Calculated properties

HSE06 run on cubic Cu₄InY in F-43m finished: calculated band gap = 0.00 eV
HSE06 run on triclinic C₁₇H₁₄CoN₂O₄ in P-1 finished: calculated band gap = 3.22 eV
HSE06 run on tetragonal Ag₄Au₅Ge(101) in P4/mmm, 11.4 Å thick layer finished: calculated band gap = 0.00 eV
HSE06 run on triclinic AlF₆Pd in P-1 finished: calculated band gap = 2.92 eV